Simulation summary

DFT-PBE run on LuAlB2O6 [C2/c] finished: conventional cell volume = 347.6 Å³, number of atoms in the cell = 40
MEAM (force field) run on Co3 Fe1 Ni3 [R3m] finished: unit-cell volume (hexagonal axes, Z = 3) = 233.6 Å³, volume per atom = 11.13 Å³
DFT-PBE run on Ge1 Pt1 Sb2 Se4 Te1 [Cm] finished: volume of the conventional unit cell = 477.0 Å³, number of atoms in the cell = 18
PET-OMat-S (machine-learned potential) run on Ta2Si3C5 [Cm] finished: cell volume V = 238.7 Å³, number of atoms in the cell = 20
r2SCAN+U+rVV10 run on Cr3(PO4)2 [C2] finished: cell volume V (26 atoms) = 291.2 Å³
MS2 run on xenotime YPO₄ finished: cell volume V (24 atoms) = 286.6 Å³
HSEsol run on Ag1 Bi1 Br6 Cs2 [R3̄m] finished: unit-cell volume (hexagonal axes) = 2153 Å³, number of formula units Z = 6
DFT-PBE run on Cd3S2Te [I-4m2] finished: unit cell volume = 349.8 Å³, number of formula units Z = 2, volume per atom = 29.15 Å³
DFT-r2SCAN run on Lu1 Na1 O1 S1 [Fdd2] (remark: doubtful: the cell's symmetry or starting geometry may have kept it from a lower structure) finished: conventional cell volume = 544.8 Å³, number of formula units Z = 8
DFT-PBEsol run on Nb5 Ru2 Ta1 [I4/mmm] finished: conventional cell volume = 263.8 Å³, number of formula units Z = 2
AM05 run on Al2 As1 P1 [Cm] finished: unit cell volume (16 atoms) = 352.0 Å³
DFT (LDA) run on Cd1 Mo1 Pt2 [P4/mmm] finished: cell volume V (4 atoms) = 61.75 Å³
DFT-PBE run on Ag2 B2 C1 Y1 [I4/mmm] finished: conventional cell volume = 166.1 Å³, number of atoms in the cell = 12
PET-OMat-S (machine-learned potential) run on Ag1 Cu1 [P6₃/mmc] finished: unit-cell volume (4 atoms) = 67.99 Å³
DFT-r2SCAN run on K2 O6 Sb1 Ta1 [C2/m] finished: unit cell volume = 630.0 Å³, number of formula units Z = 4
DFT-r2SCAN run on Hg2 La1 [P6/mmm] finished: cell volume V = 79.96 Å³, number of atoms in the cell = 3
DFT-PBEsol run on LaIrPt [Imma] finished: cell volume (Z = 4) = 226.8 Å³
DFT-r2SCAN run on Ag6 Cd1 F12 [R3̄] finished: volume of the unit cell (hexagonal axes) = 847.6 Å³, number of atoms in the cell = 57
r2SCAN+D3(BJ) run on In1 S1 [R3m] finished: volume of the unit cell (hexagonal axes, 12 atoms) = 316.4 Å³
DFT-PBEsol run on Ge1 O2 Sn1 Sr6 [P4/mmm] finished: volume of the unit cell = 256.9 Å³, number of formula units Z = 1, volume per atom = 25.69 Å³
r2SCAN+rVV10 run on B1 N2 O6 P3 [C2] finished: volume of the conventional unit cell = 260.6 Å³, number of formula units Z = 2
DFT-r2SCAN run on Ca1 N4 Y4 [P2/m] finished: unit cell volume = 604.4 Å³, number of formula units Z = 4
DFT-r2SCAN run on Ir1 La1 Ru3 Sb12 [R3̄] finished: unit cell volume (hexagonal axes, Z = 3) = 1222 Å³
DFT-r2SCAN run on Mn1 S3 Zn2 [Cc] finished: unit cell volume (24 atoms) = 485.0 Å³, volume per atom = 20.21 Å³
HSE06+D3 run on As1 Sb1 [P6₃mc] finished: cell volume (Z = 2) = 131.0 Å³, volume per atom = 32.76 Å³
DFT-r2SCAN run on Ag2 Al1 Ga1 Se2 Te2 [C2] finished: volume of the unit cell = 442.3 Å³, number of atoms in the cell = 16, volume per atom = 27.64 Å³
DFT-r2SCAN run on Se2 Ti6 Zn1 [P6̄2m] finished: volume of the conventional unit cell = 144.3 Å³, number of atoms in the cell = 9, volume per atom = 16.03 Å³
PBE+D3(BJ) run on w-InN finished: unit cell volume = 63.90 Å³, number of formula units Z = 2
DFT-r2SCAN run on Cd4 Mg1 O5 [P3m1] finished: cell volume (20 atoms) = 308.6 Å³
DFT-r2SCAN run on ferroelectric NaNO₂ finished: volume of the unit cell (8 atoms) = 102.9 Å³
vdW-DF2 run on CdSc2SeTe3 [P1] finished: cell volume V (Z = 1) = 268.5 Å³
DFT-r2SCAN run on KLiMnSe2 [I-4m2] finished: cell volume V (10 atoms) = 241.4 Å³